First-principles data

ZrTa2C (space group Cmmm), +2% biaxial strain in the (001) plane
functional: HISS
calculated band gap: 0.00 eV

TlAg2RhF6 (space group R-3)
functional: r2SCAN meta-GGA
rhodium 4d occupation number per atom: 7.1
centroid of the occupied Rh 4d PDOS (E_VBM = 0): -2.00 eV
fluorine 2p occupation number per atom: 5.6
centroid of the occupied F 2p PDOS (E_VBM = 0): -4.67 eV

CdC6O4Cl2·3H2O (space group C2/c), electrons
functional: HSE06 + spin-orbit coupling
Seebeck coefficient S at T = 300 K and doping concentration 1e+18 cm⁻³: -672 μV K⁻¹
Seebeck coefficient S at T = 300 K and doping concentration 1e+19 cm⁻³: -474 μV K⁻¹
Seebeck coefficient S at T = 300 K and doping concentration 1e+20 cm⁻³: -276 μV K⁻¹

TbNi9In2 (space group P4/mbm)
functional: r2SCAN meta-GGA
volume per atom: 13.4 Å^3/atom

SrCa2AuN (space group P4/mmm)
functional: r2SCAN meta-GGA
strontium 4d density of states at the Fermi energy per eV per strontium atom: 0.51
calcium 3d density of states at the Fermi energy per eV per calcium atom: 0.34
gold 5d density of states at the Fermi energy per eV per gold atom: 0.025
nitrogen 2p density of states at the Fermi energy per eV per nitrogen atom: 0.15

AgCuCdSiTe4 (space group I-4), Pm_Cd center, in the growth that favours it most
functional: r2SCAN+rVV10 with HSE06 band edges
formation energy at the VBM for charge state +1: 1.34 eV
formation energy at the VBM for charge state 0: 2.46 eV

NbCrGe (space group Pnma)
functional: r2SCAN meta-GGA
mean Cr spin moment together with the spin it induces in its surroundings: 2.51 μ_B

YLuZn2P2O2 (space group P2/m)
functional: DFT-LDA
calculated minimum direct energy gap: 0.978 eV

α-cobalt (space group P63/mmc), +2% uniaxial strain along [1-100]
functional: DFT (PBEsol)
remark: without LO-TO splitting
highest-frequency Γ mode without LO–TO splitting: 266 cm⁻¹

xenon (space group Im-3m)
functional: r2SCAN+D3(BJ)
CBM effective mass: 0.41 m₀

MgAg5 (space group C2/m)
functional: r2SCAN meta-GGA
volume per atom: 17.4 Å^3/atom

Nb5CrMn4 (space group P4/mmm), -4.5% biaxial strain in the (001) plane
functional: PET-OMat-S (machine-learned potential)
total energy per atom referenced to zero strain: 82.60 meV/atom
direction-averaged in-plane stress σip (positive for tension): -20.90 GPa

GaH2P3O10 (space group P21/c)
functional: r2SCAN meta-GGA
Vzz at the Ga nucleus: -2.29 ×10²¹ V/m²
Ga-site field-gradient asymmetry parameter: 0.65
magnitude of the Ga quadrupole coupling constant: 9.46 MHz
highest nuclear quadrupole resonance frequency of gallium: 5.06 MHz

V2W6Mo (space group P-3m1)
functional: r2SCAN meta-GGA
reflectance (λ = 450 nm): 53 %
reflectance (λ = 550 nm): 54 %
reflectance (λ = 633 nm): 58 %
reflectance (λ = 650 nm): 58 %

Y2ScIn3Se6 (space group C2/m), p-type carriers
functional: r2SCAN + spin-orbit coupling
remark: The undoped crystal's own electrons and holes change the coefficient by 10 μV/K or more up to 10¹⁸ per cm³ at 900 K, and the second set's often at heavier doping and lower temperature too. Those values hang on the gap, and on giving electrons and holes the same relaxation time. r2SCAN usually makes a gap too narrow. HSE06 gives these bands a gap of 0.95 eV
maximum S²σ/τ at 300 K: 2.3 ×10¹⁰ W/(m K² s)
maximum S²σ/τ at 600 K: 6.3 ×10¹⁰ W/(m K² s)
maximum S²σ/τ at 900 K: 11 ×10¹⁰ W/(m K² s)

Zr3NiRhPdAl3 (space group P-6)
functional: r2SCAN meta-GGA
free-carrier plasma frequency: 3.0 eV
vF,rms: 0.39 ×10⁶ m/s
ħω_ln: 13 meV
root-mean-square phonon energy ħω_2 weighted by electron–phonon coupling: 18 meV
electron-phonon coupling constant λ times mean square phonon energy: 100 meV²
energy below which phonons contribute 50% of the EPC constant λ: 16 meV